monoclinic BaSrBiS4 (No. 8) by r2SCAN+rVV10 -> cell volume V 1510 Å³, number of atoms in the cell 56, volume per atom 26.97 Å³